First-principles data

According to r²SCAN, Na₂YCuF₈ (P-1, triclinic) has a first-neighbor distance r(Cu–F) of 1.75 Å, a first-neighbor distance r(Y–F) of 2.14 Å and a first-neighbor distance r(Na–F) of 2.26 Å.

According to r2SCAN+U, Ca3CoO6 (C2) has a computed min. direct gap of 0.48 eV.